Computed values

HSE06 hybrid DFT run on Mn2Ni3Ge (space group R-3m) finished: density of states N(E) averaged over approximately EF ± 0.4 eV = 0.310 states/eV per atom, spin polarisation in the vicinity of the Fermi level = -27.08 %, maximum local spin moment = 4.331 Bohr magnetons